compound, symmetry, case, functional, remark, result
pyrite-type SnO2, Pa-3, holes, HSE06 with spin–orbit coupling, -, "S (300 K, doping 1e+18 cm⁻³) 802 μV/K; S (300 K, doping 1e+19 cm⁻³) 603 μV/K; S (300 K, doping 1e+20 cm⁻³) 405 μV/K; S (300 K, doping 1e+21 cm⁻³) 210 μV/K"
Cl2Ge3La3, "C2/m, #12", conduction-band electrons, r2SCAN with spin–orbit coupling, "The undoped crystal's own electrons and holes change the coefficient by 10 μV/K or more up to 10²¹ per cm³ at 300 K, up to 10²¹ at 600 K and up to 10²¹ at 900 K, and the second set's often at heavier doping and lower temperature too. Those values hang on the overlap, and on giving electrons and holes the same relaxation time. r2SCAN can close a real gap. HSE06 gives these bands no gap", "S (300 K, doping 1e+18 cm⁻³) -10 μV/K; S (300 K, doping 1e+19 cm⁻³) -10 μV/K; S (300 K, doping 1e+20 cm⁻³) -9 μV/K; S (300 K, doping 1e+21 cm⁻³) -6 μV/K"
Ga4SSe3, "P63mc, #186", hole carriers, r2SCAN with spin–orbit coupling, -, "S (300 K, doping 1e+18 cm⁻³) 483 μV/K"
BaTa2O3(PO4)2, R-3m, electrons, HSE06 with spin–orbit coupling, -, "S (300 K, doping 1e+18 cm⁻³) -510 μV/K; S (300 K, doping 1e+19 cm⁻³) -313 μV/K; S (300 K, doping 1e+20 cm⁻³) -129 μV/K; S (300 K, doping 1e+21 cm⁻³) -81 μV/K"
Ag2O11Te4, "P-1, #2", conduction-band electrons, HSE06 with spin–orbit coupling, -, "S (300 K, doping 1e+18 cm⁻³) -508 μV/K; S (300 K, doping 1e+19 cm⁻³) -315 μV/K; S (300 K, doping 1e+20 cm⁻³) -158 μV/K; S (300 K, doping 1e+21 cm⁻³) -62 μV/K"
tetragonal strontium titanium oxide, -, hole carriers, HSE06 with spin–orbit coupling, -, "S (300 K, doping 1e+18 cm⁻³) 708 μV/K; S (300 K, doping 1e+19 cm⁻³) 510 μV/K; S (300 K, doping 1e+20 cm⁻³) 316 μV/K; S (300 K, doping 1e+21 cm⁻³) 146 μV/K"
scandium metaphosphate, "Cc, #9", hole carriers, r2SCAN with spin–orbit coupling, "The holes are so heavy that they may hop rather than move in bands, which the calculation assumes", "S (300 K, doping 1e+18 cm⁻³) 724 μV/K; S (300 K, doping 1e+19 cm⁻³) 526 μV/K; S (300 K, doping 1e+20 cm⁻³) 328 μV/K; S (300 K, doping 1e+21 cm⁻³) 133 μV/K"
ditellurium pentoxide, "P21, #4", conduction-band electrons, HSE06 with spin–orbit coupling, -, "S (300 K, doping 1e+18 cm⁻³) -517 μV/K; S (300 K, doping 1e+19 cm⁻³) -321 μV/K; S (300 K, doping 1e+20 cm⁻³) -145 μV/K; S (300 K, doping 1e+21 cm⁻³) -36 μV/K"